PbSeS (Ima2) was studied in PBEsol, where its volume equals 24.5 Å³ per atom.
Gd2W2O9 (P21/c) (at 600 K) was studied in r2SCAN, where its lattice thermal conductivity within one 100 nm grain (a) equals 1.9 W/(m K), its lattice thermal conductivity within one 100 nm grain (b) equals 1.2 W/(m K) and its lattice thermal conductivity within one 100 nm grain (c) equals 1.8 W/(m K).
Within r2SCAN, Na2CdZn3AlGaSe8 (P1) is found to have a bulk modulus of 48 GPa.
NiCo$_{2}$Fe$_{2}$ (I4mm) was studied in HSEsol, where its net magnetic moment equals 2.05 μB per atom.
Within r2SCAN+rVV10, TaTl$_{2}$RbI$_{8}$ (P2/m) is found to have a mean Bader basin volume (Rb) of 31.1 Å³, a mean Bader basin volume (Tl) of 32.6 Å³, a mean Bader basin volume (Ta) of 14.5 Å³ and a mean Bader basin volume (I) of 49.2 Å³.
Within r2SCAN, SnRh$_{2}$Si (P2$_{1}$/c) is found to have a field gradient Vzz (Sn) of -10.1 ×10²¹ V/m², a field gradient's asymmetry (Sn) of 0.91, a field gradient Vzz (Si) of -2.62 ×10²¹ V/m² and a field gradient's asymmetry (Si) of 0.93.
Within HSE06, PbSrBrCl$_{3}$ (Pmm2) (remark: doubtful: it includes the strain energy of another functional's geometry) is found to have an energy of mixing from SrPbCl4 and SrPbBr4 in the P4/mmm structure of 8.771 meV/atom.
Within r2SCAN+rVV10, a random substitutional alloy of Ge$_{0.633}$Ru$_{0.367}$Te (R3m) (remark: The cell didn't keep the structure that is given, since its atoms moved up to 1.5 Å from their sites, so its values are those of a distorted form) is found to have a volume of 24.1 Å³ per atom.
AlInScAg (Pmmm) (+1.5% uniaxial strain along [010], other dimensions held) was studied in MACE-MPA-0 (machine-learned potential), where its energy relative to the unstrained cell equals 1.340 meV/atom and its uniaxial stress, positive in tension equals 1.435 GPa.
Nb$_{2}$Sn$_{2}$O$_{7}$ (C2/m) was studied in PBEsol, where its mean electronic relative permittivity equals 6.739 and its long-wavelength refractive index (mean over directions) equals 2.596.
the a-Mg$_{0.8}$Ta$_{0.2}$O$_{1.3}$–Si interface was studied in r2SCAN (remark: a learned potential made the glass; this method failed its lab check), where its insulator density equals 4.536 g/cm³ and its insulator's optical permittivity equals 3.135.
Within r2SCAN, Cu$_{3}$SeS$_{2}$ (P$\bar{3}$m1) is found to have a spin polarisation of the current, negative for the minority spin of 0.00 %, a lowest plasma frequency of any direction of 1.23 eV, a highest plasma frequency of any direction of 3.91 eV, a resistivity times mean free path of 23.1 10⁻¹⁶ Ω m², a resistivity times mean free path, along the best axis of 16.2 10⁻¹⁶ Ω m² and a resistivity times mean free path, along the worst axis of 156.0 10⁻¹⁶ Ω m².
the a-Be$_{0.6}$Hf$_{0.4}$O$_{1.4}$–4H-SiC interface was studied in r2SCAN (remark: a learned potential made the glass), where its insulator density equals 6.359 g/cm³ and its insulator's optical permittivity equals 3.496.
CeOI (P4/nmm) was studied in r2SCAN+rVV10, where its energy above hull equals 0.0 meV/atom, its cohesive energy equals 5.88 eV/atom, its density equals 6.11 g/cm³ and its formation energy with spin-orbit coupling equals -2.983 eV/atom.
Within r2SCAN, HgZr(AsO4)2 (C2/m) is found to have an energy above hull of 0.0 meV/atom, a cohesive energy of 4.69 eV/atom, a density of 4.97 g/cm³ and a formation energy with spin-orbit coupling of -1.803 eV/atom.
Within r2SCAN+rVV10, vacancy-ordered double perovskite Cs2PtCl6 (Fm-3m) is found to have a mean phonon frequency (Cs) of 62 cm-1, a mean phonon frequency (Pt) of 150 cm-1 and a mean phonon frequency (Cl) of 189 cm-1.
LaCu2Ag3 (P6/mmm) was studied in r2SCAN, where its density equals 8.591 g/cm³, its mean distance to the nearest neighbour equals 2.769 Å, its lattice constant a equals 5.514 Å, its lattice constant c equals 4.328 Å and its mean distance from the Cu site to its 12 nearest neighbours equals 2.935 Å.
InZn$_{4}$Sc$_{5}$ (P4/mmm) was studied in r2SCAN, where its electrons per atom (filled shells, In 5p) equals 2.6 and its band centre from the Fermi level (filled shells, In 5p) equals -2.53 eV.
The (110) surface of Ba2DyNbO6 (Fm-3m) (ending in 2 O over Ba2DyNbO2) was studied in r2SCAN, where its outer atoms move out from slab middle (O) equals -0.17 Å.
Within PBE0, rock-salt SmS (Fm$\bar{3}$m) (4f electrons in the valence) is found to have a net magnetic moment of 3.00 μB per atom.
PaNa$_{2}$Sb$_{2}$Se$_{6}$ (C2/m) was studied in r2SCAN+rVV10, where its energy above hull equals 45 meV/atom, its cohesive energy equals 3.78 eV/atom, its density equals 5.39 g/cm³ and its formation energy with spin-orbit coupling equals -0.958 eV/atom.
TiSi2O6 (C2) was studied in LDA, where its energy of mixing from SiO2 and TiO2 in the P3221 structure equals 5.419 meV/atom.
Tl4V2O7 (P-3m1) was studied in r2SCAN, where its gap slope with pressure equals -71.0 meV/GPa, its calculated gap slope with log volume equals 2.60 eV, its calculated least direct gap slope with log volume equals 2.60 eV and its hydrostatic bulk modulus equals 36.6 GPa.
Within r2SCAN, AlInAg$_{2}$Y$_{4}$ (R$\bar{3}$m) is found to have an absorption of a small sphere in water (400 to 700 nm) of 19 μm²/μm³ and an absorption of a small sphere in water (700 to 1350 nm) of 6.2 μm²/μm³.
BaYPd10 (Pmmm) was studied in r2SCAN, where its colour CIELAB (L*) equals 81, its colour CIELAB (a*) equals 0.00, its colour CIELAB (b*) equals 5 and its colour CIELAB (C*) equals 5.
Rb$_{2}$PoI$_{6}$ (I4/m) was studied in PBEsol (remark: without LO-TO splitting), where its highest zone-center phonon frequency equals 139 cm⁻¹.
AuHgNi$_{10}$ (C2/m) was studied in optB88-vdW, where its net magnetic moment equals 0.40 μB per atom.
ZnCdAs$_{4}$ (F222) was studied in HSE06, where its volume equals 23.5 Å³ per atom.
Within PBEsol, VPO$_{5}$ (P4$_{2}$/mbc) is found to have a lowest optical phonon at the zone centre (negative if imaginary) of -25.23 cm⁻¹, a mean electronic relative permittivity of 4.063, a long-wavelength refractive index (mean over directions) of 2.016 and a birefringence (extraordinary less ordinary index) of 0.180.
Np$_{2}$BaRb$_{2}$O$_{7}$ (I4/mmm) was studied in r2SCAN, where its sizes of spin moments (with spin-orbit coupling, Np) equals 1.60 μB.
InPd$_{4}$Mg$_{3}$(101) surface (I4/mmm) (Pd termination above Mg, Pd and In) was studied in r2SCAN, where its work function equals 4.28 eV.
Within r2SCAN+rVV10, the (010) surface of CsTbZnSe3 (Cmcm) (remark: 4f levels left out) is found to have a surface semilocal electron affinity of 0.59 eV and a surface semilocal ionisation energy of 3.09 eV.